DFT results

* orthorhombic Ag2 Sr1 Te2 (space group Fmmm, orthorhombic): GGA-PBEsol cell volume 528.9 Å³, number of formula units Z 4
* tetragonal Bi1 Cu2 Sc1 Se4 (space group I4̄2m, tetragonal): GGA-PBEsol volume of the conventional unit cell (Z = 2) 404.1 Å³
* orthorhombic Co6 Cu2 Fe1 Ni1 (space group Amm2, orthorhombic): PET-OMat-S (machine-learned potential) cell volume (20 atoms) 221.7 Å³, volume per atom 11.08 Å³
* orthorhombic C2 Co1 Sm1 (space group Amm2, orthorhombic): r²SCAN unit cell volume 100.3 Å³, number of atoms in the cell 8